DFT results

Mo2SSe2Te [Pm, #6] was studied in rev-vdW-DF2, where its conventional cell volume equals 253.3 Å³, its number of formula units Z equals 2 and its volume per atom equals 21.11 Å³.
ScAu2 [I4/mmm, #139] was studied in vdW-DF-cx, where its unit cell volume equals 107.5 Å³, its number of atoms in the cell equals 6 and its volume per atom equals 17.92 Å³.
Within r2SCAN+rVV10, Ag16Sn7MoSe8S15Cl [P1] is found to have a volume of the conventional unit cell of 1190 Å³ and a number of atoms in the cell of 48.
CsTi2W7Si18N36 [P-6m2] was studied in DFT (r2SCAN), where its unit cell volume equals 856.3 Å³ and its number of formula units Z equals 1.